{"compound": "CsAgTe", "space_group": "P6̄m2, #187", "method": "r2SCAN meta-GGA", "cell volume V [Å³]": 113.5, "number of formula units Z": 1}
{"compound": "SrEuW4O12", "space_group": "Pmm2", "method": "r2SCAN+U", "cell volume V (Z = 1) [Å³]": 237.4}
{"compound": "PuIn₃", "space_group": "Pm3̄m, #221", "method": "r2SCAN meta-GGA", "cell volume V (Z = 1) [Å³]": 100.5}
{"compound": "fluorite-type cobalt disilicide", "space_group": "Fm3̄m, #225", "method": "GFN1-xTB (tight binding)", "cell volume V (12 atoms) [Å³]": 164.1}
{"compound": "NbSe2", "space_group": "R-3m", "method": "rVV10", "cell volume V (hexagonal axes) [Å³]": 208.4, "number of atoms in the cell": 9, "volume per atom [Å³]": 23.16}
{"compound": "CeMgPa₂O₈", "space_group": "I4̄m2, #119", "method": "r2SCAN meta-GGA", "cell volume V (24 atoms) [Å³]": 301.9}
{"compound": "EuIrGe₂", "space_group": "R3̄m, #166", "method": "MACE-MPA-0 (machine-learned potential)", "cell volume V (hexagonal axes) [Å³]": 247.6, "number of formula units Z": 3, "volume per atom [Å³]": 20.63}
{"compound": "famatinite Ga₃AlAs₄", "method": "PBEsol+D3", "cell volume V [Å³]": 365.4, "number of formula units Z": 2}